{"formula": "Ru4As6BiP", "sg": "Cm", "xc": "DFT-r2SCAN", "unit-cell volume (24 atoms) [Å³]": 417.4}
{"formula": "Ti8Al2C3N3", "sg": "P3m1", "xc": "GFN1-xTB (tight binding)", "remark": "doubtful: the cell isn't fully relaxed", "unit-cell volume [Å³]": 170.4, "number of formula units Z": 1, "volume per atom [Å³]": 10.65}
{"formula": "In2SeS", "sg": "P2/m", "xc": "SevenNet-0+D3(BJ) (machine-learned potential)", "unit-cell volume [Å³]": 224.7, "number of formula units Z": 2}
{"formula": "Cu3Al5As2Se6", "sg": "I-43m", "xc": "r²SCAN+rVV10", "unit-cell volume (Z = 4) [Å³]": 1389}
{"formula": "Zr3Ag2", "sg": "I4/mmm", "xc": "DFT-r2SCAN", "unit-cell volume [Å³]": 206.1, "number of atoms in the cell": 10}
{"formula": "YCuAg", "sg": "Cmcm", "xc": "DFT-r2SCAN", "unit-cell volume (Z = 4) [Å³]": 235.7, "volume per atom [Å³]": 19.64}
{"formula": "CaScS2", "sg": "R-3m", "xc": "DFT-PBEsol", "unit-cell volume (hexagonal axes, 12 atoms) [Å³]": 230.9, "volume per atom [Å³]": 19.24}
{"formula": "GeV4O7", "sg": "P63", "xc": "PBE+U", "unit-cell volume (24 atoms) [Å³]": 277.0, "volume per atom [Å³]": 11.54}
{"formula": "FeIn", "sg": "P6/mmm", "xc": "DFT-HSE06", "unit-cell volume [Å³]": 116.8, "number of atoms in the cell": 6}
{"formula": "NbWMn6", "sg": "Cmme", "xc": "DFT-r2SCAN", "unit-cell volume (32 atoms) [Å³]": 495.0, "volume per atom [Å³]": 15.47}
{"formula": "PbSn3Ge4", "sg": "Amm2", "xc": "SevenNet-0 (machine-learned potential)", "unit-cell volume [Å³]": 495.7, "number of atoms in the cell": 16}
{"formula": "Sb2Te", "sg": "P-3m1", "xc": "rev-vdW-DF2", "unit-cell volume [Å³]": 92.22, "number of formula units Z": 1}